Computed values

| Compound | Space group | Case | Method | Remark | Result |
|---|---|---|---|---|---|
| ordered Hf0.5Zr0.5O2 | Pc, no. 7 | Al replacing Zr neighboring Sc replacing Hf, an ordered alloy | HSE06 | Al_Zr–Sc_Hf(+2) can rearrange into a lower defect; the host may rearrange around Al_Zr–Sc_Hf(+2); Al_Zr–Sc_Hf can rearrange into a lower defect; the host may rearrange around Al_Zr(+1); the host may rearrange around Sc_Hf(+1) | Eb (> 0 is attractive) for Al_Zr (q = +1) + Sc_Hf (q = +1) ⇌ (Al_Zr–Sc_Hf) (q = +2) 1.06 eV |
| ferroelectric orthorhombic hafnium oxide | - | Ti replacing Hf neighboring a native O interstitial | PBE0 | - | Eb (> 0 is attractive) for Ti_Hf (q = 0) + O_i (q = 0) ⇌ (Ti_Hf–O_i) (q = 0) 0.36 eV; Eb (> 0 is attractive) for Ti_Hf (q = 0) + O_i (q = -2) ⇌ (Ti_Hf–O_i) (q = -2) 0.22 eV; Eb (> 0 is attractive) for Ti_Hf (q = -1) + O_i (q = -2) ⇌ (Ti_Hf–O_i) (q = -3) -0.10 eV; Eb (> 0 is attractive) for Ti_Hf (q = -2) + O_i (q = -2) ⇌ (Ti_Hf–O_i) (q = -4) -0.37 eV |
| quartz (silica) | P3221, no. 154 | N replacing O neighboring a Li interstitial | HSE06 | - | Eb (> 0 is attractive) for Fermi level at the valence band maximum -1.17 eV; Eb (> 0 is attractive) for Fermi level in the middle of the gap 1.57 eV; Eb (> 0 is attractive) for neutral defects 5.26 eV |
| wurtzite GaN | P63mc | C on Ga's site next to Li on Ga's site | r2SCAN | the host may rearrange around C_Ga–Li_Ga(+2) | Eb (> 0 is attractive) for C_Ga (q = +2) + Li_Ga (q = 0) ⇌ (C_Ga–Li_Ga) (q = +2) 1.23 eV |
| gallium arsenide (GaAs) | - | N replacing As neighboring S replacing As | HSE06 | the host may rearrange around N_As–S_As(-1) | Eb (> 0 is attractive) for Fermi level at the conduction band minimum 0.10 eV |
| sapphire (alumina) | - | N replacing O neighboring Zr replacing Al | HSE06 | N_O–Zr_Al(+4) may not be converged; the host may rearrange around N_O–Zr_Al(+4); N_O(+4) may not be converged | Eb (> 0 is attractive) for Fermi level at the valence band maximum -0.59 eV |